Calculated properties

AlLa$_{2}$N$_{5}$W [Ima2] / DFT-r2SCAN / E$_{f}$ -1.34 eV per atom
Cd$_{6}$SSe$_{4}$Te [Cm] / PET-OMat-S (machine-learned potential) / E$_{f}$ -0.59 eV per atom